DFT results

compound  space group  method  result
ordered BaIn3.5Ga0.5  P-4m2, no. 115  r²SCAN  quadrupole coupling size (Ga) 26.8 MHz; highest NQR line (Ga) 13.4 MHz
NbNiZn  P-62m, no. 189  r²SCAN  quadrupole coupling size (Zn) 7.15 MHz; highest NQR line (Zn) 1.92 MHz
Hf3TaGa2  Fmm2, no. 42  r²SCAN  quadrupole coupling size (Ga) 29.0 MHz; highest NQR line (Ga) 14.5 MHz
NaTcRhP2  I-4m2, no. 119  r²SCAN  quadrupole coupling size (Tc) 12.9 MHz; highest NQR line (Tc) 2.15 MHz; field gradient Vzz (Rh) 5.18 ×10²¹ V/m²; field gradient's asymmetry (Rh) 0.00; field gradient Vzz (P) -4.55 ×10²¹ V/m²; field gradient's asymmetry (P) 0.83
Na2HgOBr2  Cmcm, no. 63  r2SCAN+rVV10  quadrupole coupling size (O) 7.74 MHz; highest NQR line (O) 2.27 MHz; field gradient Vzz (Br) -4.02 ×10²¹ V/m²; field gradient's asymmetry (Br) 0.20; quadrupole coupling size (Br) 30.0 MHz; highest NQR line (Br) 15.1 MHz
Ho5Ni2Sb  I4/mcm, no. 140  r²SCAN  quadrupole coupling size (Sb) 8.35 MHz; highest NQR line (Sb) 2.50 MHz
TiCo2Pd  P4/mmm, no. 123  r²SCAN  quadrupole coupling size (Co) 45.7 MHz; highest NQR line (Co) 9.79 MHz; field gradient Vzz (Pd) -6.96 ×10²¹ V/m²; field gradient's asymmetry (Pd) 0.00; quadrupole coupling size (Pd) 111 MHz; highest NQR line (Pd) 33.3 MHz
RbGdMnS3  Cmcm, no. 63  r2SCAN+rVV10  quadrupole coupling size (Gd) 269 MHz; highest NQR line (Gd) 140 MHz; field gradient Vzz (Mn) -3.92 ×10²¹ V/m²; field gradient's asymmetry (Mn) 0.30; quadrupole coupling size (Mn) 31.3 MHz; highest NQR line (Mn) 9.24 MHz
Nb2Ni3Al  P6_3/mmc, no. 194  r²SCAN  quadrupole coupling size (Ni) 4.84 MHz; highest NQR line (Ni) 2.72 MHz; field gradient Vzz (Al) -0.62 ×10²¹ V/m²; field gradient's asymmetry (Al) 0.00; quadrupole coupling size (Al) 2.20 MHz; highest NQR line (Al) 0.661 MHz
GaSI  Pca2_1, no. 29  r2SCAN+rVV10  quadrupole coupling size (S) 17.2 MHz; highest NQR line (S) 8.64 MHz; field gradient Vzz (I) 71.6 ×10²¹ V/m²; field gradient's asymmetry (I) 0.03; quadrupole coupling size (I) 1191 MHz; highest NQR line (I) 357 MHz
Cs3InSb2  Ibam, no. 72  r2SCAN+rVV10  quadrupole coupling size (Sb) 345 MHz; highest NQR line (Sb) 103 MHz
Ca8Mg2Ni  C2/m, no. 12  r²SCAN  quadrupole coupling size (Ni) 21.9 MHz; highest NQR line (Ni) 11.1 MHz